Simulation summary

dihafnium nitride (Hf2N) [P42/mnm]
functional: MACE-MPA-0 (machine-learned potential)
unit cell volume: 93.02 Å³
number of formula units Z: 2

HfAgCuIn [F-43m]
functional: r²SCAN
unit-cell volume: 281.2 Å³
number of atoms in the cell: 16

Au2S [P21/m]
functional: PBEsol
cell volume: 123.5 Å³
number of formula units Z: 2

Ba4Mn4CrO4(SO4)7 [P3]
functional: r2SCAN+U
unit cell volume (48 atoms): 704.2 Å³

TiPd4 [I4/m]
functional: r²SCAN
unit-cell volume (10 atoms): 149.1 Å³

NaBa4Ru3O12 [P63mc]
functional: r²SCAN
unit cell volume: 561.6 Å³
number of atoms in the cell: 40

Be2IrZnO6 [R-3]
functional: r²SCAN
volume of the conventional unit cell (hexagonal axes): 284.2 Å³
number of formula units Z: 3

scheelite-type strontium molybdate(VI) [I41/a]
functional: revPBE
unit cell volume (24 atoms): 378.7 Å³

wurtzite zinc telluride
functional: PBEsol
cell volume: 111.7 Å³
number of formula units Z: 2

ordered K0.5Na0.5Ta0.5Nb0.5O3 [F-43m]
functional: revTPSS
unit cell volume: 508.0 Å³
number of atoms in the cell: 40

ordered Zr0.5Ti0.5SeTe [Pm]
functional: r2SCAN+D3(BJ)
unit cell volume (12 atoms): 318.1 Å³

Cu9Al2Ge [P4/mmm]
functional: r²SCAN
unit cell volume (12 atoms): 145.8 Å³